Calculated properties

r2SCAN+U run on Ca2CrSbO6 (space group P2_1/c, no. 14), temp. 300 K finished: κ_lat = 8.2 W/m·K, lattice thermal conductivity κl in the absence of isotopic disorder = 8.2 W/m·K, lattice thermal conductivity at a grain size of 100 nm = 5.3 W/m·K, phononic thermal diffusivity = 2.9 mm²/s, CV per unit volume = 2.77 MJ/(m³ K), anharmonic phonon line width in % of frequency (heat-capacity-weighted average) = 1.5